MnCuNaSe₂ [P3m1] / PBEsol / volume: 20.3 Å³ per atom
GaNi₂SeS₂ [P1] / r2SCAN / volume: 18.7 Å³ per atom
TiCo₆Si₄ [P6̄m2], at p = 4 GPa / CHGNet 0.3.0 (machine-learned potential) / volume: 11.5 Å³ per atom
Cs2LiCo(CN)6 [Fm-3m] / r2SCAN / volume: 17.9 Å³ per atom
Zn₉Ca₂Sr [R3̄m] / r2SCAN / volume: 18.9 Å³ per atom
IrRuO₄ [I4₁md] / r2SCAN+D3(BJ) / volume: 10.4 Å³ per atom
Ti₄MgCaO₈ [Amm2] / SOGGA11 / volume: 10.5 Å³ per atom
Ga₂Co₄TaSc [P6̄m2] / HISS (remark: doubtful) / volume: 15.3 Å³ per atom
tetragonal BaC₂ [I4/mmm] / r2SCAN-L / volume: 22.8 Å³ per atom
Ta₀.₅Hf₀.₅C [Fm3̄m], random substitutional alloy / r2SCAN / volume: 11.7 Å³ per atom
PbLiNaGeBr₃Cl₃ [R3], SL with (m, n) = (1, 1) / PET-OMat-S (machine-learned potential) / volume: 29.5 Å³ per atom
Dy₉H₁₁S₈ [R3̄m] / r2SCAN+rVV10 / volume: 14.4 Å³ per atom